Computed values

Crystal; Symmetry; Functional; Result
Li2AgSn; F-43m; PBE; "cell volume 286.2 Å³; number of formula units Z 4; volume per atom 17.89 Å³"
Lu5CSe4; I4/m; mBEEF; cell volume (20 atoms) 411.5 Å³
Ni8Zn; P-31m; r²SCAN+rVV10; "cell volume 95.67 Å³; number of formula units Z 1"
CaPtO3; R-3; vdW-DF3-opt2; cell volume (hexagonal axes, Z = 6) 382.8 Å³
Tl3Er2YS6; C2/m; r²SCAN+rVV10; "cell volume 608.4 Å³; number of atoms in the cell 24"
Sn2GeSiO8; C2/m; rigid-ion Morse (force field); "cell volume 498.9 Å³; number of formula units Z 4; volume per atom 10.39 Å³"
EuInAl3; Imma; PBE+U; "cell volume (Z = 4) 446.2 Å³; volume per atom 22.31 Å³"
Li3Sb; Pm-3n; PBEsol; cell volume (Z = 2) 139.7 Å³
MoSSe; P63mc; PBE+D3(BJ); "cell volume 110.3 Å³; number of atoms in the cell 6"
TaZnAl; P4/nmm; PET-OMat-S (machine-learned potential); "cell volume 100.0 Å³; number of formula units Z 2"
Ag2HgSnSe3S; Cm; HSE06; "cell volume 438.8 Å³; number of formula units Z 2"
AuInSe2; R3m; PET-MAD-S 1.6 (machine-learned potential); cell volume (hexagonal axes, Z = 3) 274.1 Å³